Task: estimate the DFT-r2SCAN result for Er6Al2Ge7 (space group No. 12).
Answer: calculated density 8.37 g/cm3, E_hull (compound itself excluded from the hull) 11 meV/atom and DOS at EF 0.34 per eV per atom

Q: What does DFT-r2SCAN give for Cu2MoO4F2 (space group No. 60)?
A: The calculated density is 5.51 g/cm3 and the cohesive energy per atom is 4.65 eV/atom.

Q: What does DFT-r2SCAN give for TaReO6 (space group P21)?
A: The calculated density is 7.22 g/cm3, the E_hull (compound itself excluded from the hull) is 3 meV/atom and the cohesive energy per atom is 6.34 eV/atom.

Task: estimate the r²SCAN+rVV10 result for a-In26Zn8.9Sn5.7O59.3 (remark: a learned potential made the glass).
Answer: mass density (ρ) 6.63 g/cm3

Task: estimate the r²SCAN+rVV10 result for a-Ga21.7Al8.5W4.8Sn1.8O63.2 (remark: a learned potential made the glass).
Answer: mass density (ρ) 5.171 g/cm3, Young modulus 103.218 GPa, mean coordination of the cations 4.718, average distance between bonded atoms 1.874 Å and energy of formation -2.272 eV/atom

Q: What does DFT-r2SCAN give for Ba2La4S7O (space group R3m)?
A: The calculated density is 4.040 g/cm3, the nearest-neighbor distance averaged over all atoms is 2.766 Å, the unit cell dimension a is 8.386 Å, the lattice constant c is 21.67 Å, the mean O–neighbor distance (4 nearest neighbors) is 2.567 Å and the mean S–neighbor distance (4 nearest neighbors) is 2.926 Å.

Q: What does r²SCAN+rVV10 give for InSiSe3 (space group No. 162)?
A: The calculated density is 5.05 g/cm3, the E_hull (compound itself excluded from the hull) is -52 meV/atom and the cohesive energy per atom is 3.73 eV/atom.

Q: What does r²SCAN+rVV10 give for CaMn(BO3)2 (space group R-3)?
A: The calculated density is 3.56 g/cm3, the E_hull (compound itself excluded from the hull) is 17 meV/atom and the cohesive energy per atom is 6.23 eV/atom.

Task: estimate the DFT-r2SCAN result for YScTa2Ir4Sb4 (space group P21) (2 + 2 superlattice).
Answer: calculated density 11.58 g/cm3, nearest-neighbor distance averaged over all atoms 2.635 Å, unit cell dimension a 8.918 Å, unit-cell edge length b 6.303 Å, lattice constant c 8.936 Å and β (conventional cell) 90.02 °

Q: What does r²SCAN+rVV10 give for a-Si20.5B12.5Mg3.7O63.4 (remark: a learned potential made the glass)?
A: The mass density (ρ) is 2.142 g/cm3, the Young modulus is 48.293 GPa, the mean coordination of the cations is 3.710, the average distance between bonded atoms is 1.600 Å and the energy of formation is -2.810 eV/atom.

Task: estimate the r²SCAN+U result for Mn2AsO6 (space group No. 150).
Answer: calculated density 5.38 g/cm3

Q: What does r²SCAN+U give for CuCo2(PO4)2 (space group No. 14)?
A: The calculated density is 3.85 g/cm3 and the E_hull (compound itself excluded from the hull) is 28 meV/atom.

As measured, CdSnAs2 (I-42d) has a density of 5.72 g/cm³ (chalcopyrite).
Task: estimate the r²SCAN+rVV10 result for chalcopyrite cadmium tin arsenide.
Answer: calculated density 5.65 g/cm3, E_hull (compound itself excluded from the hull) -52 meV/atom and cohesive energy per atom 2.91 eV/atom

Task: estimate the r²SCAN+rVV10 result for amorphous Mg36Al33Si31 oxide (remark: a learned potential made the glass).
Answer: mass density (ρ) 2.894 g/cm3, Young modulus 112.434 GPa, mean coordination of the cations 4.428, average distance between bonded atoms 1.843 Å and energy of formation -3.067 eV/atom

Task: estimate the r²SCAN+rVV10 result for a-Ti13Hf12.3Zr8O66.7 (remark: a learned potential made the glass).
Answer: mass density (ρ) 6.38 g/cm3

Task: estimate the DFT-r2SCAN result for Cu2WTe4 (space group No. 217).
Answer: calculated density 5.12 g/cm3, E_hull (compound itself excluded from the hull) 49 meV/atom and cohesive energy per atom 3.60 eV/atom

Q: What does DFT-r2SCAN give for MnFe8 (space group No. 139)?
A: The calculated density is 7.79 g/cm3.

Q: What does r²SCAN+rVV10 give for LiTa2Se4 (space group Pnnm)?
A: The calculated density is 8.12 g/cm3, the E_hull (compound itself excluded from the hull) is -4 meV/atom, the cohesive energy per atom is 5.25 eV/atom and the DOS at EF is 0.40 per eV per atom.

Q: What does optB86b-vdW give for InSbSe4 (space group No. 10)?
A: The calculated density is 6.14 g/cm3, the E_hull (compound itself excluded from the hull) is 82 meV/atom and the DOS at EF is 0.58 per eV per atom.

Task: estimate the DFT-r2SCAN result for Ca2Ni3PtGe4 (space group No. 115).
Answer: calculated density 7.41 g/cm3

Experiment gives Bi2PdO4 (P4/ncc) a density of 8.93 g/cm³ (tetragonal, Bi2CuO4 type, X-ray density, X-ray diffraction).
Task: estimate the DFT-r2SCAN result for Bi2PdO4 (space group P4/ncc).
Answer: calculated density 8.77 g/cm3, E_hull (compound itself excluded from the hull) -16 meV/atom and cohesive energy per atom 3.94 eV/atom

Task: estimate the DFT-r2SCAN result for MgSnAsP (space group I212121).
Answer: calculated density 3.93 g/cm3, E_hull (compound itself excluded from the hull) 3 meV/atom and cohesive energy per atom 3.22 eV/atom

Q: What does DFT-r2SCAN give for InAlO3 (space group No. 148)?
A: The calculated density is 6.000 g/cm3, the nearest-neighbor distance averaged over all atoms is 1.934 Å, the unit cell dimension a is 5.095 Å, the lattice constant c is 14.02 Å and the mean bond length between the In site and its 6 nearest neighbours is 2.191 Å.

Task: estimate the DFT-r2SCAN result for Cs2PoTeO6 (space group No. 225).
Answer: calculated density 7.51 g/cm3, E_hull (compound itself excluded from the hull) 157 meV/atom and cohesive energy per atom 3.53 eV/atom

Q: What does DFT-r2SCAN give for Zr3Ti2Mn3 (space group No. 8)?
A: The calculated density is 6.12 g/cm3, the E_hull (compound itself excluded from the hull) is 54 meV/atom, the cohesive energy per atom is 4.56 eV/atom and the DOS at EF is 0.81 per eV per atom.

Q: What does DFT-r2SCAN give for Li2CuF6 (space group No. 136)?
A: The calculated density is 3.47 g/cm3, the E_hull (compound itself excluded from the hull) is 31 meV/atom and the cohesive energy per atom is 3.52 eV/atom.

Q: What does r²SCAN+rVV10 give for a-In30.3Ge8.1O61.6 (remark: a learned potential made the glass)?
A: The mass density (ρ) is 6.386 g/cm3, the Young modulus is 98.377 GPa, the mean coordination of the cations is 5.434, the average distance between bonded atoms is 2.095 Å and the energy of formation is -1.779 eV/atom.

Task: estimate the DFT-r2SCAN result for W2NiPt (space group No. 139).
Answer: calculated density 18.01 g/cm3, nearest-neighbor distance averaged over all atoms 2.660 Å, unit cell dimension a 7.562 Å and lattice constant c 8.016 Å

Q: What does DFT-r2SCAN give for Sr2HfReO6 (space group No. 225)?
A: The calculated density is 7.95 g/cm3, the E_hull (compound itself excluded from the hull) is 53 meV/atom and the cohesive energy per atom is 6.41 eV/atom.

Task: estimate the DFT-r2SCAN result for Gd2ZrO5 (space group No. 62).
Answer: calculated density 6.82 g/cm3, E_hull (compound itself excluded from the hull) 54 meV/atom and cohesive energy per atom 7.20 eV/atom

Task: estimate the r²SCAN+rVV10 result for a-GeSbTe (atomic ratio Ge:Sb:Te = 8:39:53) (remark: a learned potential made the glass).
Answer: mass density (ρ) 5.831 g/cm3, Young modulus 23.5 GPa, CN_avg 2.73, average distance between bonded atoms 2.860 Å and energy of formation 0.0193 eV/atom

Task: estimate the a learned potential result for a-GeAsSe (atomic ratio Ge:As:Se = 19:11:70).
Answer: mass density (ρ) 3.981 g/cm3, atomic number density ρ0 31.006 atoms/nm³ and ⟨CN⟩ 2.494